Simulation summary

r2SCAN meta-GGA gives W2Rh3Ir3 (P-6m2) an energy above hull of 0.0 meV/atom, a cohesive energy of 7.04 eV/atom, a states at Fermi level of 0.67 per eV per atom, an unenhanced Sommerfeld coefficient of 12.56 mJ/(mol K²), a density of 18.26 g/cm³ and a formation energy with spin-orbit coupling of -0.332 eV/atom.
r2SCAN meta-GGA predicts that Ga2LaPd (R-3m, No. 166) has an energy above hull of 59 meV/atom, a cohesive energy of 4.22 eV/atom, a states at Fermi level of 0.46 per eV per atom, an unenhanced Sommerfeld coefficient of 4.36 mJ/(mol K²) and a density of 7.45 g/cm³.
r2SCAN meta-GGA gives Mg2HfTa3N6 (C2/m) an energy above hull of 110 meV/atom, a cohesive energy of 6.59 eV/atom, a states at Fermi level of 0.25 per eV per atom, an unenhanced Sommerfeld coefficient of 7.1 mJ/(mol K²), a density of 11.18 g/cm³ and a formation energy with spin-orbit coupling of -1.382 eV/atom.
r2SCAN meta-GGA gives Ga2Ge4Sr3 (C2/m, No. 12) an energy above hull of 37 meV/atom, a cohesive energy of 3.53 eV/atom, a states at Fermi level of 0.07 per eV per atom, an unenhanced Sommerfeld coefficient of 1.53 mJ/(mol K²) and a density of 5.20 g/cm³.
r2SCAN meta-GGA predicts that CeInPd2 (P63/mmc, No. 194) has an energy above hull of 3 meV/atom, a cohesive energy of 4.45 eV/atom, a states at Fermi level of 0.72 per eV per atom, an unenhanced Sommerfeld coefficient of 6.80 mJ/(mol K²) and a density of 9.03 g/cm³. When it is measured, the Sommerfeld coefficient is 30 mJ/(mol K²) (electronic C/T far above Neel temperature, paramagnetic state).
r2SCAN meta-GGA predicts that Cu2NiSr (R3m, No. 160) has an energy above hull of 13 meV/atom, a cohesive energy of 3.60 eV/atom, a states at Fermi level of 0.44 per eV per atom, an unenhanced Sommerfeld coefficient of 4.12 mJ/(mol K²) and a density of 5.96 g/cm³.
r2SCAN meta-GGA predicts that Cr2NRh (R3m, No. 160) has an energy above hull of 112 meV/atom, a cohesive energy of 4.69 eV/atom, a states at Fermi level of 0.56 per eV per atom, an unenhanced Sommerfeld coefficient of 5.28 mJ/(mol K²) and a density of 8.23 g/cm³.
r2SCAN meta-GGA predicts that As3GeRh4 (Pm, No. 6) has an energy above hull of 7 meV/atom, a cohesive energy of 4.85 eV/atom, a states at Fermi level of 0.40 per eV per atom, an unenhanced Sommerfeld coefficient of 7.52 mJ/(mol K²) and a density of 9.53 g/cm³.